DFT results

Task: estimate the r²SCAN result for NbTi2HfN4 [No. 10].
Answer: nearest neighbours (Ti–N) 2.13 Å, nearest neighbours (Hf–N) 2.21 Å and nearest neighbours (Nb–N) 2.23 Å

Q: What does r²SCAN give for LiH2C5O4 [No. 2]?
A: The nearest neighbours (H–O) is 1.03 Å, the nearest neighbours (H–C) is 1.08 Å, the nearest neighbours (C–O) is 1.23 Å, the nearest neighbours (C–C) is 1.39 Å and the nearest neighbours (Li–O) is 1.91 Å.